{"compound": "Y2GaGe2", "space_group": "P4/mbm, no. 127", "method": "DFT-r2SCAN", "volume of the unit cell [Å³]": 217.2, "number of formula units Z": 2}
{"compound": "Ca2RhSi2", "space_group": "C2/m, no. 12", "method": "DFT-r2SCAN", "unit cell volume [Å³]": 410.8, "number of formula units Z": 4}
{"compound": "cubic Laves phase LaAl2", "method": "DFT-r2SCAN", "unit-cell volume [Å³]": 537.5, "number of formula units Z": 8}
{"compound": "CuAlSnSe4", "space_group": "I-4, no. 82", "method": "r²SCANh", "unit cell volume (14 atoms) [Å³]": 352.5}
{"compound": "CaBeSiO4", "space_group": "Cm, no. 8", "method": "DFT-r2SCAN", "cell volume [Å³]": 163.7, "number of formula units Z": 2}
{"compound": "Ba2BN2Cl", "space_group": "I4_132, no. 214", "method": "DFT-r2SCAN", "conventional cell volume (144 atoms) [Å³]": 3204}
{"compound": "epsilon-Ti2N", "method": "SevenNet-l3i5 (machine-learned potential)", "unit-cell volume [Å³]": 74.69, "number of atoms in the cell": 6, "volume per atom [Å³]": 12.45}
{"compound": "Ca2Bi2Mg2O9", "space_group": "P-3c1, no. 165", "method": "DFT-PBEsol", "cell volume [Å³]": 392.1, "number of formula units Z": 2}
{"compound": "BaAg2S2", "space_group": "P-3m1", "method": "DFT-PBE", "unit cell volume (5 atoms) [Å³]": 122.9}
{"compound": "PdGaF5", "space_group": "Immm, no. 71", "method": "DFT-r2SCAN", "unit cell volume [Å³]": 188.3, "number of atoms in the cell": 14}
{"compound": "ZrTiO2", "space_group": "P321", "method": "DFT-r2SCAN", "conventional cell volume [Å³]": 139.8, "number of atoms in the cell": 12, "volume per atom [Å³]": 11.65}
{"compound": "La2NiPdZn", "space_group": "Cm, no. 8", "method": "OFR2", "volume of the unit cell (Z = 2) [Å³]": 210.4}
{"compound": "B2 AuZn", "method": "revPBE", "cell volume V [Å³]": 33.04, "number of formula units Z": 1}
{"compound": "MgCdHg2S4", "space_group": "P-4m2, no. 115", "method": "DFT-r2SCAN", "volume of the conventional unit cell [Å³]": 200.2, "number of formula units Z": 1}
{"compound": "Ba4ZnBi4", "space_group": "P4_2/nmc, no. 137", "method": "r²SCAN+rVV10", "unit cell volume (Z = 2) [Å³]": 735.5}
{"compound": "(SOF3)(BF4)", "space_group": "P3m1, no. 156", "method": "HSE06+D3", "conventional cell volume (Z = 1) [Å³]": 190.5}
{"compound": "Pt5Cu", "space_group": "P-62m, no. 189", "method": "DFT-HSE06", "cell volume V (Z = 1) [Å³]": 88.64}
{"compound": "CaNi4GeP2", "space_group": "P4/mmm", "method": "DFT-r2SCAN", "conventional cell volume [Å³]": 110.0, "number of formula units Z": 1, "volume per atom [Å³]": 13.75}
{"compound": "In3Ga2AsSb4", "space_group": "Imm2", "method": "DFT-r2SCAN", "volume of the unit cell [Å³]": 625.4, "number of formula units Z": 2}
{"compound": "YGaN2", "space_group": "P-4m2, no. 115", "method": "DFT-PBEsol", "unit cell volume [Å³]": 57.74, "number of atoms in the cell": 4}
{"compound": "Rb4U3O8(AsO4)2", "space_group": "P2_1/m, no. 11", "method": "r²SCAN+rVV10", "volume of the conventional unit cell [Å³]": 846.0, "number of formula units Z": 2}
{"compound": "fcc Pd", "method": "AM05", "volume of the unit cell [Å³]": 58.18, "number of atoms in the cell": 4}
{"compound": "Zn5S2Te3", "space_group": "I-4m2, no. 119", "method": "DFT-r2SCAN", "volume of the conventional unit cell [Å³]": 493.9, "number of formula units Z": 2}
{"compound": "Hf6BiSb", "space_group": "P-6m2, no. 187", "method": "SevenNet-l3i5 (machine-learned potential)", "unit cell volume [Å³]": 177.9, "number of atoms in the cell": 8}
{"compound": "Hg3CdTe4", "space_group": "Amm2, no. 38", "method": "r²SCAN+rVV10", "unit cell volume [Å³]": 586.1, "number of formula units Z": 2}
{"compound": "Cu2SiTe3", "space_group": "Cmc2_1, no. 36", "method": "r²SCAN+rVV10", "volume of the conventional unit cell (24 atoms) [Å³]": 614.6}
{"compound": "TaCoGe2", "space_group": "P4/nmm, no. 129", "method": "vdW-DF2", "conventional cell volume [Å³]": 128.9, "number of atoms in the cell": 8, "volume per atom [Å³]": 16.12}
{"compound": "HfP", "space_group": "P6_3/mmc, no. 194", "method": "DFT-r2SCAN", "unit-cell volume (Z = 2) [Å³]": 73.60, "volume per atom [Å³]": 18.40}
{"compound": "IrRh5Si4", "space_group": "C2/m", "method": "DFT-PBEsol", "volume of the conventional unit cell (Z = 2) [Å³]": 274.7}
{"compound": "Rh2Cm2O7", "space_group": "Fd-3m, no. 227", "method": "DFT-r2SCAN", "unit cell volume (88 atoms) [Å³]": 1090}
{"compound": "In3GaSb4", "space_group": "I-42m, no. 121", "method": "MS-PBEl", "unit cell volume [Å³]": 542.8, "number of formula units Z": 2}
{"compound": "Rh4CuGe2", "space_group": "R-3m, no. 166", "method": "DFT-r2SCAN", "unit cell volume (hexagonal axes) [Å³]": 296.7, "number of atoms in the cell": 21, "volume per atom [Å³]": 14.13}